YAsSe (space group Pnma), holes by HSE06 with spin–orbit coupling -> highest power factor over relaxation time (300 K) 11 ×10¹⁰ W/(m K² s), highest power factor over relaxation time (600 K) 31 ×10¹⁰ W/(m K² s), highest power factor over relaxation time (900 K) 48 ×10¹⁰ W/(m K² s)